Computed values

MACE-MPA-0 (machine-learned potential) predicts that AuCu (Pmmn) has a unit cell volume (Z = 2) of 60.92 Å³.

PBE+D3(BJ) gives hcp Mg (P63/mmc) a unit-cell volume of 44.42 Å³ and a number of atoms in the cell of 2.